At the r2SCAN+rVV10 with HSE06 band edges level, P_Si in dehydroxylated pyrophyllite (Al2Si4O11) in P-1 (2i Wyckoff site with reduced coordinates (0.23, 0.51, 0.7)) shows a luminescence band width at 300 K for capture of a hole by the defect with charge -1 of 0.93 eV.
According to HSE06+D3, boron monosulfide in P6_3/mmc has a calculated band-gap energy of 2.79 eV. In the lab, BS (rhombohedral (r-BS), R-3m) shows an optical gap of 3.1 eV (powder, absorption onset at 400 nm, p-type, UV-vis absorption).
According to HSE06 + SOC, n-type carriers in AlInS3 in Cmc2_1 has a Seebeck coefficient at 600 K and a carrier concentration of 1e+18 cm⁻³ of -467 μV/K, a Seebeck coefficient at 600 K and a carrier concentration of 1e+19 cm⁻³ of -276 μV/K, a Seebeck coefficient at 600 K and a carrier concentration of 1e+20 cm⁻³ of -138 μV/K and a Seebeck coefficient at 600 K and a carrier concentration of 1e+21 cm⁻³ of -101 μV/K.
According to DFT (r2SCAN), Pt2Pd3Rh2 in C2/m has an average net Bader charge per Rh atom of 0.21 e, an average net Bader charge per Pd atom of 0.00 e and an average net Bader charge per Pt atom of -0.20 e.
At the DFT (r2SCAN) level, B33 NiHf in Cmcm shows an interband ε2 at 0.5 eV of 55, an interband ε2 at 0.75 eV of 59, an interband ε2 at 1 eV of 47, an interband ε2 at 1.25 eV of 34, an interband ε2 at 1.5 eV of 26 and an interband ε2 at 2 eV of 18.
According to r2SCAN+U, NpMnCa2O6 in R-3 has a hole effective mass in the ab plane of 3.6 m₀ and a c-axis hole mass mh,c of 1.5 m₀.
According to r2SCAN+rVV10, Ti2FeLiO6 in R3 (remark: not the ground state) has a hole effective mass (harmonic mean over directions) of 2.018 m₀ and a maximum spin magnetic moment on a single atom of 4.013 Bohr magnetons.
At the DFT (r2SCAN) level, Ga2Y3Si3 in Cmcm shows a Si–Si nearest-neighbor distance of 2.30 Å, a distance between the nearest gallium and silicon atoms of 2.40 Å, a distance between the nearest yttrium and silicon atoms of 2.91 Å and a distance between the nearest yttrium and gallium atoms of 2.94 Å.
According to DFT (r2SCAN), Ca4LaO(BO3)3 in Cm has an electronic band gap at the r2SCAN level without SOC of 4.95 eV.
According to DFT (r2SCAN), Sc6CuIn2 in P-62m has a lightness (L*) of 74, an a* of 4, a b* coordinate in CIELAB colour space of 4 and a CIELAB chroma C* of 6.
At the HSE06+BSE level, an isolated sheet of lead iodide in P3m1 (number of layers: 1) shows an exciton binding energy (lowest direct state) of 0.847 eV and a lowest bright exciton energy of 2.947 eV.
According to DFT (r2SCAN), Sn2GaPd6 in P-62m has an electron occupation of the 5s subshell per tin atom of 1.3, an occupied Sn 5s band center relative to the Fermi level of -8.02 eV, an electron occupation of the 5p subshell per tin atom of 2.6 and an occupied Sn 5p band center relative to the Fermi level of -3.74 eV.
At the r2SCAN with HSE06 band edges level, ZrGe2 in contact with Ga2AsP(110) (remark: this method failed a lab check: a barrier's change between two contacts on one III–V crystal; this method failed a lab check: a barrier's change between two nitrides or other such compounds on Si or Ge) shows an electron injection barrier of 1.00 eV and a hole injection barrier of 0.81 eV.
At the r2SCAN+U level, KNpO5C in P6_3/mmc shows a heat of formation of -2.55 eV/atom.
At the DFT (r2SCAN) level, amorphous CaZrO3 on GaN (remark: a learned potential made the glass) shows a volumetric mass density of the gate dielectric of 4.05 g/cm^3 and an optical dielectric constant of the insulator of 3.63.
According to DFT (r2SCAN), GaSc4AsTe2 in P2/m has an interband ε2 at 0.5 eV of 28, an interband ε2 at 0.75 eV of 23, an interband ε2 at 1 eV of 17, an interband ε2 at 1.25 eV of 15, an interband ε2 at 1.5 eV of 13 and an interband ε2 at 2 eV of 10.
At the DFT (r2SCAN) level, Mg8Ag2Sn in Imm2 (remark: metallic, and in good metals electrons carry most of the heat) shows a K/G of 2.57, a longitudinal acoustic velocity of 4.44 km/s, a transverse speed of sound of 2.25 km/s, an average speed of sound of 2.52 km/s, a TD of 271 K and a lower limit of lattice thermal conductivity of 0.65 W/(m·K).
According to r2SCAN+SOC, CuIrTi2Zr2 in Pmm2 ((2+2) SL) has an average volume per atom of 17.4 Å^3/atom.
According to r2SCAN+rVV10, LaSrCsBr6 in P-31c has an energy above the convex hull of 79 meV/atom, an atomization energy per atom of 3.99 eV/atom and a mass density of 3.59 g/cm^3.
At the hybrid DFT (HSE06) level, Cu6LuO8I in Fm-3m shows a calculated single-spin-channel band gap of 2.67 eV.
At the SG4 level, TaZr3Si2 in P-3m1 shows an average volume per atom of 17.9 Å^3/atom.
According to DFT (r2SCAN), Fe2Mn3Ni4Si3O16 in R3m has a largest site-resolved magnetic moment of 4.06 Bohr magnetons, a spontaneous magnetization of 0.55 T and an energetic preference for ferromagnetism over the lowest-lying alternative ordering of -141 meV per magnetic atom.
At the r2SCAN+rVV10 level, Sn4PSe3 in I4/mmm shows an elastic shear modulus of 27.3 GPa, a Young's modulus E of 71.3 GPa, a Poisson ratio (ν) of 0.30, a mass density of 6.10 g/cm^3, a bulk modulus of 60.4 GPa and a universal anisotropy index A^U of 2.1.
At the r2SCAN with HSE06's shift level, S56Si14Te30 glass (remark: a learned potential made the glass; this method failed a lab check: Tauc gap, between like materials) shows a calculated Eg (Tauc) of 1.068 eV.